Calculated properties

PbTi₂O₆ [C2/m, No. 12] / r2SCANh, of the electrons alone, at long wavelengths / double refraction 0.163 / refraction index 2.416
Ga3AsSb2 [Cmc21] / B3LYP / calculated Eg^dir 0.648 eV
BaZnF₄ (010)/SrHfO₃ (001) stack / r2SCAN+rVV10 with HSE06 band edges / VBO (BaZnF₄ − SrHfO₃) -2.13 eV / CBO (BaZnF₄ − SrHfO₃) -0.70 eV
KCr₃S₃ [P6₃/m, No. 176] / r2SCAN meta-GGA / energy above the convex hull 9 meV per atom / cohesive energy per atom 3.86 eV/atom / calculated density 3.33 g/cc
SrMg₂Pt [Cmcm, No. 63] / r2SCAN meta-GGA / superconducting gap Δ 0.018 meV / superconducting London penetration depth 54 nm / coherence length 4300 nm / electronic specific heat coefficient γ including electron-phonon enhancement 8.2 mJ/(K² mol of formula units) / total DOS at the Fermi level (both spins) 0.63 per eV per atom / unscreened plasma frequency 4.3 eV
spinel manganese thiochromite (311) surface / r2SCAN meta-GGA (remark: may be polar) / surface energy σ 0.96 J/m²
InGa₄Sb₃P₂ [Imm2, No. 44] / DFT (PBEsol) / atomic volume 26.0 Å³ per atom
FeCoSi [P6̄2m, No. 189] / r2SCAN meta-GGA / second-order elastic constant C11 333 GPa / second-order elastic constant C12 128 GPa / second-order elastic constant C13 163 GPa / second-order elastic constant C33 264 GPa / second-order elastic constant C44 136 GPa
NiAsO2 [R-3m] / r2SCAN+U / fractional change in magnetic moment per fractional change in volume 0.17 / bulk modulus B 134 GPa
C₂H₆Hg [P2₁/c, No. 14] / mBEEF (remark: doubtful) / hole effective mass mh* harmonically averaged over directions 2.554 m_0
Sc₃PdGe₃ [C2/m, No. 12] / r2SCAN meta-GGA / imaginary dielectric function ε2 (interband only) at 0.5 eV 55 / imaginary dielectric function ε2 (interband only) at 0.75 eV 41 / imaginary dielectric function ε2 (interband only) at 1 eV 32 / imaginary dielectric function ε2 (interband only) at 1.25 eV 15 / imaginary dielectric function ε2 (interband only) at 1.5 eV 15 / imaginary dielectric function ε2 (interband only) at 2 eV 17
Fm-3m PbS(111) on I222 Ag2BaSnS4(100) / r2SCAN+rVV10 / work of interfacial separation 0.334 J/m² / shortest distance across the interface 3.11 Å / interface dipole (ID) -0.404 eV
Mn₂GeBr₆ [P3̄1c, No. 163] / DFT-LDA (remark: doubtful: it includes the strain energy of another functional's geometry) / E_f -0.81 eV/atom
KLaHf₂O₆ [P4/mmm, No. 123] / DFT (PBEsol) / elastic stiffness constant C33 373.5 GPa / elastic stiffness constant C44 75.40 GPa / νH 0.270 / aggregate compressional wave velocity VP 6.300 km s⁻¹ / S-wave velocity of the polycrystalline material 3.537 km s⁻¹ / Debye temperature (elastic) 489.9 K
BeGaAlO₄ [Imma, No. 74] / HSE06 hybrid DFT / calculated energy band gap 6.80 eV
a-(ZnO)₀.₈₈₃(Ga₂O₃)₀.₁₁₇ / r2SCAN with HSE06's shift (remark: a learned potential made the glass) / real part of the refractive index at 633 nm 2.003
Zr₈C₄O [P4̄m2, No. 115] / SevenNet-l3i5 (machine-learned potential) / atomic volume 15.8 Å³ per atom
TmCuSb₂ [P4/nmm, No. 129] / r2SCAN meta-GGA / electric field gradient Vzz at Cu 0.14 ×10²¹ V/m² / EFG asymmetry parameter η at the Cu site 0.00 / absolute value of eQV_zz/h at the copper nucleus 0.728 MHz / highest ν_NQR(Cu) 0.364 MHz
MnVO₃-II / r2SCAN+U (remark: without LO-TO splitting) / highest Γ-point phonon frequency 740 cm⁻¹
alpha-alumina, pair made of a magnesium atom occupying an aluminum lattice site and an aluminum vacancy defect (Mg_Al–Vac_Al) / HSE06 hybrid DFT (remark: Mg_Al–v_Al(-4) may not be converged; Mg_Al–v_Al can rearrange into a lower defect; shallow levels aren't counted) / q_min (most negative stable charge) -4 e
FeNi₂ [P6̄2m, No. 189] / r2SCAN meta-GGA / average DOS within approximately ±0.4 eV of the Fermi level 0.795 states/eV per atom / spin polarization near the Fermi level -66.17 % / largest atomic spin magnetic moment 3.023 μB
Sb₄Se₃S₃ [P2₁/m, No. 11] / full matrix elements in PBEsol, on HSE06's bands / μp (full-matrix-element calculation) 15 cm² V⁻¹ s⁻¹
Fe2Ti2O7 [C2/m] / HSE06 hybrid DFT / net magnetization 0.00 μB per atom
LaInBi2 [P4/mmm] / r2SCAN+rVV10 / imaginary dielectric function ε2 (interband only) at 0.5 eV 100 / imaginary dielectric function ε2 (interband only) at 0.75 eV 59 / imaginary dielectric function ε2 (interband only) at 1 eV 33 / imaginary dielectric function ε2 (interband only) at 1.25 eV 24 / imaginary dielectric function ε2 (interband only) at 1.5 eV 21 / imaginary dielectric function ε2 (interband only) at 2 eV 14